Computed values

Within GGA-PBEsol, kagome CsTi₃Bi₅ is found to have a volume of the unit cell (Z = 1) of 268.7 Å³.

TiAl5 (space group C2/m) was studied in GGA-PBE, where its cell volume V equals 196.7 Å³ and its number of atoms in the cell equals 12.

Within HSEsol, monoclinic Pt₄MgGa₅ (space group Cm, No. 8) is found to have a unit cell volume (Z = 2) of 323.5 Å³.

Within r2SCAN+rVV10, cubic Rb₂PdAgF₆ (space group Fm-3m, No. 225) is found to have a unit cell volume (Z = 4) of 640.0 Å³.

Within SevenNet-0 (machine-learned potential), rhombohedral KLiNb₂O₆ (space group R3, No. 146) is found to have a cell volume V (hexagonal axes) of 394.6 Å³ and a number of formula units Z of 3.

orthorhombic Ba₂SrTi₃O₉ (space group Pmm2, No. 25) was studied in MACE-MPA-0 (machine-learned potential), where its conventional cell volume equals 195.7 Å³ and its number of formula units Z equals 1.

NbO-type molybdenum mononitride was studied in r2SCAN meta-GGA, where its unit cell volume (6 atoms) equals 68.64 Å³ and its volume per atom equals 11.44 Å³.

monoclinic MgBe₅N₄ (space group P2/m, No. 10) was studied in HSE06 hybrid DFT, where its unit cell volume (20 atoms) equals 142.4 Å³.

monoclinic Ir₇Rh₃ (space group C2/m, No. 12) was studied in PET-OMat-S (machine-learned potential), where its unit-cell volume equals 287.1 Å³ and its number of formula units Z equals 2.

triclinic PdTeIBr (space group P-1, No. 2) was studied in r2SCAN+rVV10, where its volume of the unit cell (Z = 2) equals 231.7 Å³.

antiperovskite La₃AlC was studied in r2SCAN+rVV10, where its cell volume V (Z = 1) equals 140.5 Å³.

triclinic Si₂B₁₁O₁₀S₇ (space group P-1, No. 2) was studied in r2SCAN+rVV10, where its unit cell volume (60 atoms) equals 786.6 Å³.

Within TM, rhombohedral CaSc₂HfO₆ (space group R-3, No. 148) is found to have a unit cell volume (hexagonal axes, Z = 3) of 420.1 Å³.

Within revTPSS, cubic Ag₃SbO₄ (space group P-43n, No. 218) is found to have a cell volume of 243.5 Å³, a number of atoms in the cell of 16 and a volume per atom of 15.22 Å³.

La4Bi3Te (space group R-3m) was studied in r2SCAN+rVV10, where its conventional cell volume (hexagonal axes) equals 857.0 Å³, its number of atoms in the cell equals 24 and its volume per atom equals 35.71 Å³.

Within EAM (force field), trigonal PdPt₂ (space group P-3m1, No. 164) is found to have a unit cell volume (Z = 1) of 44.59 Å³.

Within GGA-PBEsol, tetragonal Sc₈In (space group I4/mmm, No. 139) is found to have a cell volume V of 417.1 Å³ and a number of formula units Z of 2.

tetragonal LaCu₄P₃ (space group P4/nmm, No. 129) was studied in r2SCAN meta-GGA, where its volume of the conventional unit cell (Z = 2) equals 245.8 Å³ and its volume per atom equals 15.36 Å³.

orthorhombic LaAu₂ZnAl (space group F222, No. 22) was studied in r2SCAN+SOC, where its cell volume equals 416.6 Å³, its number of atoms in the cell equals 20 and its volume per atom equals 20.83 Å³.

Within r2SCAN meta-GGA, Ti5In2O2 (space group Imma) is found to have a unit cell volume of 571.7 Å³, a number of formula units Z of 4 and a volume per atom of 15.88 Å³.

Within GGA-PBEsol, rhombohedral silver chromium disulfide (AgCrS₂) (space group R3m, No. 160) is found to have a unit cell volume (hexagonal axes) of 209.0 Å³ and a number of atoms in the cell of 12.

Within Stillinger-Weber (force field), monoclinic Cd₂ZnSTe₂ (space group Cm, No. 8) is found to have a unit cell volume (12 atoms) of 345.3 Å³ and a volume per atom of 28.77 Å³.

hexagonal MnCuGe (space group P6₃mc, No. 186) was studied in r2SCAN meta-GGA, where its unit cell volume (Z = 2) equals 88.20 Å³ and its volume per atom equals 14.70 Å³.

SrLaBi (space group I4/mmm) was studied in r2SCAN+rVV10, where its cell volume (Z = 4) equals 433.1 Å³.

Within r2SCAN meta-GGA, tetragonal Cs₂LiVO₄ (space group I-4, No. 82) is found to have a cell volume (Z = 2) of 288.5 Å³.

Within GGA-PBEsol, tetragonal HfV₂Al₄ (space group I4/mmm, No. 139) is found to have a unit cell volume of 215.3 Å³ and a number of atoms in the cell of 14.

Within r2SCAN meta-GGA, orthorhombic silver sesquioxide (Ag₂O₃) (space group Fdd2, No. 43) is found to have a cell volume of 500.3 Å³ and a number of formula units Z of 8.

hexagonal Zr₅NbC₂N₄ (space group P-6m2, No. 187) was studied in GGA-PBEsol, where its unit cell volume equals 142.2 Å³ and its number of formula units Z equals 1.

Si (space group Pm-3m) was studied in MACE-MPA-0 (machine-learned potential), where its unit-cell volume (1 atom) equals 15.96 Å³.

Within mBEEF, tetragonal ScHfPd₆ (space group P4/mmm, No. 123) is found to have a volume of the conventional unit cell (8 atoms) of 124.1 Å³.

Within r2SCAN meta-GGA, LaNbO4 (space group Cmc21) is found to have a volume of the conventional unit cell of 328.3 Å³ and a number of atoms in the cell of 24.

rhombohedral SrGe₂P₂ (space group R-3m, No. 166) was studied in rVV10, where its volume of the conventional unit cell (hexagonal axes) equals 351.2 Å³ and its number of atoms in the cell equals 15.